Computed values

1. InGa2Al2N5 (space group No. 8): DFT-PBEsol volume of the conventional unit cell (20 atoms) 234.3 Å³
2. CoRuNiSi6 (space group P3m1): DFT (r2SCAN) volume of the conventional unit cell (Z = 1) 120.5 Å³, volume per atom 13.39 Å³
3. BaNiGa2 (space group No. 63): DFT-PBEsol volume of the conventional unit cell 338.7 Å³, number of formula units Z 4, volume per atom 21.17 Å³
4. LiHg2Cd (space group No. 63): DFT (r2SCAN) volume of the conventional unit cell 325.3 Å³, number of formula units Z 4
5. GaSn4Sb (space group No. 186): r2SCAN+rVV10 volume of the conventional unit cell (Z = 2) 393.7 Å³
6. RbAlGe2O6 (space group No. 12): DFT (r2SCAN) volume of the conventional unit cell (Z = 2) 286.2 Å³
7. USb2O6 (space group No. 12): HSE06+D3(BJ) volume of the conventional unit cell (18 atoms) 261.2 Å³, volume per atom 14.51 Å³
8. AlB6N4P3 (space group No. 8): AM05 volume of the conventional unit cell (28 atoms) 241.4 Å³